According to r2SCAN+U, HoMnO3 (holmium manganese oxide) (P6_3cm, #185) (remark: 4f moments left out) has a total spin moment per formula unit of 1.33 μB.
According to r2SCAN meta-GGA, KLa3B24 (potassium lanthanum boride) (Im-3m, #229) has a total spin moment per formula unit of 0.00 μB.
According to DFT-LDA, RhNi3 (Pmmn) (remark: another spin order may be lower) has a total spin moment per formula unit of 2.82 μB.
At the r2SCAN meta-GGA level, BeVN2 (beryllium vanadium nitride) (P6_3mc, #186) (remark: the magnetic order is undecided) shows a total spin moment per formula unit of 0.93 μB.
According to SCAN, YTiGe (yttrium titanium germanide) (I4/mmm, #139) has a total spin moment per formula unit of 1.85 μB.
At the WC level, MoP2 (Pa-3) (remark: doubtful: the run may have ended in a false, metastable or unconverged electronic or spin state) shows a total spin moment per formula unit of 0.00 μB.
At the r2SCAN meta-GGA level, YSc2Ge (P42/n) shows a total spin moment per formula unit of 0.00 μB.
According to r2SCAN meta-GGA, ScB4 (scandium boride) (P4/mbm, #127) has a total spin moment per formula unit of 0.00 μB.
At the r2SCAN meta-GGA level, Li4ReO5 (lithium rhenium oxide) (I4/m, #87) shows a total spin moment per formula unit of 0.00 μB.
At the DFT (PBEsol) level, intermetallic TaVCo10Cu4 (Cmmm, #65) (remark: doubtful; another spin order may be lower) shows a total spin moment per formula unit of 9.33 μB.
According to r2SCAN meta-GGA, ZnTi4N3 (zinc titanium nitride) (Cmcm, #63) has a total spin moment per formula unit of 0.00 μB.
According to r2SCAN+rVV10, Mg2RbAsI2 (P-4m2, #115) has a total spin moment per formula unit of 0.00 μB.
At the r2SCAN meta-GGA level, ZrCuSi2 (zirconium copper silicide) (P4/nmm, #129) shows a total spin moment per formula unit of 0.00 μB.
According to HSE06 hybrid DFT, Ca3MgGa6O12(O2) (R3m) has a total spin moment per formula unit of 0.00 μB.
According to r2SCAN meta-GGA, LaAcPt2Ge6 (P4mm) has a total spin moment per formula unit of 0.00 μB.
At the HSE06 hybrid DFT level, BiMnS2Br (C2/m, #12) (remark: not the ground state) shows a total spin moment per formula unit of 5.0 μB.